{"compound": "Li2MgPb", "space_group": "Fm-3m", "method": "HSE06", "computed energy gap [eV]": 0.0}
{"compound": "MgHg2ZnTe4", "space_group": "R3m, No. 160", "method": "HSE06", "computed energy gap [eV]": 0.9}
{"compound": "C10H22O2", "space_group": "P21/c", "method": "HSE06", "computed energy gap [eV]": 7.5}
{"compound": "brownmillerite Ca2Al2O5", "method": "HSE06", "computed energy gap [eV]": 5.3}